First-principles data

K2VF5·H2O in No. 15 was studied in r2SCAN+U, where its first-neighbor distance r(O–H) equals 0.98 Å, its first-neighbor distance r(H–F) equals 1.59 Å, its first-neighbor distance r(V–F) equals 1.91 Å and its first-neighbor distance r(K–F) equals 2.66 Å.